1. Zr2FeCo3 [R-3m]: r²SCAN electric field gradient (EFG) Vzz at zirconium nuclei 1.12 ×10²¹ V/m², (Vxx − Vyy)/Vzz at the Zr site 0.00, Zr NQCC (absolute value) 4.78 MHz, position of the highest-frequency peak in the zirconium NQR spectrum 1.43 MHz, electric field gradient (EFG) Vzz at iron nuclei -1.30 ×10²¹ V/m², (Vxx − Vyy)/Vzz at the Fe site 0.00
2. Cr-Fe compound CrFe₅ [Cmmm]: r²SCAN μ_0M_s 1.70 T, electron spin polarisation at εF -5 %
3. Li₂CeMnO₄ (lithium cerium manganese oxide) [I4̄m2], v(Mn) (q = 0): r2SCAN+U vacancy-induced change in total magnetic moment 3 μ_B
4. Sc-Au-In compound ScAu₄In [Cmmm]: r²SCAN nearest-neighbour Au–In distance 2.89 Å, nearest-neighbour Sc–Au distance 2.89 Å